First-principles data

Q: What does DFT (PBEsol) give for Rh2O3(II)-type In2O3 (+0.75% uniaxial strain along [010]) (remark: doubtful)?
A: The low-frequency dielectric constant is 14.8.

Task: estimate the r²SCAN+rVV10 result for Ba4Cd3S10Tb2 [Cmc21, no. 36] (remark: 4f levels left out).
Answer: distance to the convex hull 8 meV/atom and density ρ 5.11 g/cc

Q: What does r2SCAN meta-GGA give for Sc3Pd2Au3 [P-62m]?
A: The absorption cross section per unit volume of a small sphere in water from 400 to 700 nm is 20 μm²/μm³ and the absorption cross section per unit volume of a small sphere in water from 700 to 1350 nm is 6.0 μm²/μm³.

Q: What does r²SCAN+rVV10 give for SiTe [R3m, no. 160]?
A: The formation enthalpy is 0.23 eV per atom.

Task: estimate the r²SCAN-L result for Ag4ScSn [F-43m, no. 216].
Answer: formation enthalpy -0.03 eV per atom

Task: estimate the r2SCAN meta-GGA result for CaGeO12S3 [R3c, no. 161].
Answer: calculated E_g 3.48 eV

Q: What does HSEsol give for InAl4P5 [R3m] (on the lattice of InGa4P5)?
A: The calculated E_g is 1.61 eV.

Task: estimate the r²SCAN+D3(BJ) result for AtCaHO [C2/m, no. 12].
Answer: formation enthalpy -2.03 eV per atom

Task: estimate the r2SCAN meta-GGA result for the (10-11) 2H-Ag surface (outermost layer Ag, subsurface Ag).
Answer: γ_surf 0.97 J/m^2
When Ag (Fm-3m) is measured, the mean surface energy is 1.14 J/m² (crystal-vapour).

Q: What does PET-OMat-S (machine-learned potential) give for ScTa3Zr2 [P-62m]?
A: The minimum optical phonon frequency ω_min at the Γ point (imaginary modes negative) is 42.33 cm-1.

Task: estimate the r²SCAN+rVV10 result for C7H6S5 [P-1, no. 2].
Answer: modulus of rigidity (G) 6.0 GPa, Young's modulus 15.2 GPa, Poisson's ratio (μ) 0.28, density ρ 1.75 g/cc, K 11.2 GPa and universal elastic anisotropy index 2.7

Q: What does r2SCAN meta-GGA give for the (111) NiSc surface [Pm-3m, no. 221] (outermost layer a half-occupied layer of Ni, subsurface Sc)?
A: The electron work function is 3.31 eV.

Q: What does r2SCAN meta-GGA give for As2Mg2Y [P-3m1, no. 164]?
A: The Drude plasma energy ħΩ_p is 3.87 eV, the rms band velocity at the Fermi level is 6.55 ×10⁵ m/s, the resistivity–mean free path product (ρλ) is 22.0 ×10⁻¹⁶ Ω m², the minimum plasma frequency is 0.85 eV, the ω_p,max is 4.70 eV and the resistivity–mean free path product along the best axis is 14.9 ×10⁻¹⁶ Ω m².

Task: estimate the r2SCAN meta-GGA result for ordered BeGe0.5Si0.5N2 [Pmn21, no. 31].
Answer: average volume per atom 8.8 A^3/atom

Task: estimate the PBEsol-1/2 result for NaH3Se2O6 [P21/c] (on the r2SCAN structure).
Answer: calculated smallest direct band-gap energy E_g,dir 5.81 eV
When it is measured, the optical gap is 4.9 eV (single crystal, 298 K, approximate value, optical absorption edge).

Task: estimate the r2SCAN meta-GGA result for Mn5Pt6Cu [Immm].
Answer: Drude plasma energy ħΩ_p 3.09 eV, rms band velocity at the Fermi level 5.49 ×10⁵ m/s, resistivity–mean free path product (ρλ) 30.4 ×10⁻¹⁶ Ω m², minimum plasma frequency 2.31 eV, ω_p,max 3.66 eV and resistivity–mean free path product along the best axis 22.7 ×10⁻¹⁶ Ω m²

Task: estimate the RPA@r²SCAN result for GeNSc2 [P63/mmc, no. 194].
Answer: formation enthalpy -1.36 eV per atom

Q: What does r²SCAN+U give for Ga2MnMoO6 [C2/c, no. 15]?
A: The B/G is 2.87, the longitudinal wave velocity is 6.73 km s⁻¹, the shear-wave speed c_s is 3.28 km s⁻¹, the average acoustic velocity is 3.69 km s⁻¹, the Debye temp. is 483 K and the minimum lattice thermal conductivity is 1.4 W/m·K.

Task: estimate the r2SCAN meta-GGA result for CeNi2P2 [I4/mmm, no. 139].
Answer: R(450 nm) 41 %, R(550 nm) 47 %, R(633 nm) 55 % and R(650 nm) 56 %

Q: What does r2SCAN meta-GGA give for Pd3SiSr [Imma, no. 74]?
A: The CIELAB lightness L* is 77, the CIE a* is 1, the color parameter b* is -1 and the chroma C* is 2.

Task: estimate the r²SCAN+rVV10 result for ScSnTe [P4/nmm].
Answer: density of states at the Fermi level 0.47 per eV per atom

Q: What does r2SCAN meta-GGA give for Ga5IrLaPt [Imm2, no. 44]?
A: The bare conduction-electron plasma energy E_p is 4.69 eV, the minimum unscreened plasma energy over polarizations is 3.79 eV, the position of the lowest plasmon resonance is 14.14 eV, the localised surface plasmon Q factor (−ε_1/ε_2) for 633 nm light is 0.10, the solar absorptance α_s (opaque) is 41 % and the daylight transmittance of a 10 nm film is 24 %.

Task: estimate the r²SCAN+rVV10 result for Pt2Se3Ta [P21/m, no. 11].
Answer: real part of the dielectric function at 633 nm 9.4 and ε″(633 nm) 10

Q: What does r²SCAN + SOC give for holes in Ca2ScNbO6 [P21/c] (remark: The holes are so heavy that they may hop rather than move in bands, which the calculation assumes)?
A: The thermoelectric power at 600 K and a carrier density of 1e+18 cm⁻³ is 883 μV K⁻¹, the thermoelectric power at 600 K and a carrier density of 1e+19 cm⁻³ is 685 μV K⁻¹, the thermoelectric power at 600 K and a carrier density of 1e+20 cm⁻³ is 486 μV K⁻¹ and the thermoelectric power at 600 K and a carrier density of 1e+21 cm⁻³ is 291 μV K⁻¹.

Q: What does DD-r²SCANH with spin-orbit coupling give for AlO4RhZn [Imma, no. 74]?
A: The calculated E_g is 4.01 eV.

Q: What does r2SCAN meta-GGA give for Ag2LaSiSn [I4mm, no. 107]?
A: The DOS at E_F with SOC is 0.24 per eV per atom.

Q: What does DFT (PBEsol) give for TiAg [Imma]?
A: The magnetic moment per atom is 0.19 μB per atom.

Q: What does r²SCAN+rVV10 give for LaPd2Sb2Sr [P63/mmc, no. 194]?
A: The absorption cross section per unit volume of a small sphere in water from 400 to 700 nm is 19 μm²/μm³ and the absorption cross section per unit volume of a small sphere in water from 700 to 1350 nm is 7.8 μm²/μm³.

Q: What does EAM (force field) give for TiTaWCo [F-43m]?
A: The G_Hill is 50.69 GPa, the Young's modulus (Voigt–Reuss–Hill average) is 138.3 GPa, the C11 is 199.2 GPa, the C12 is 156.0 GPa, the C44 is 88.69 GPa and the isotropic Poisson ratio (VRH) is 0.365.

Task: estimate the r²SCAN+rVV10 result for CdCl5TlZn [C2/c, no. 15].
Answer: average volume per atom 26.8 A^3/atom

Task: estimate the r2SCAN meta-GGA result for AgBiCs4Te [R3m, no. 160].
Answer: density ρ 4.25 g/cc and cohesive energy per atom 2.16 eV per atom

Task: estimate the r²SCAN+rVV10 result for Cl6K2SnSr [R3, no. 146].
Answer: nearest-neighbour bond length d(Sn–Cl) 2.82 Å, nearest-neighbour bond length d(Sr–Cl) 2.87 Å and nearest-neighbour bond length d(K–Cl) 3.07 Å